{"compound": "ClHgIn", "space_group": "No. 139", "method": "r2SCAN+rVV10", "centroid of the occupied Cl 3p PDOS (EF = 0) [eV]": -4.67}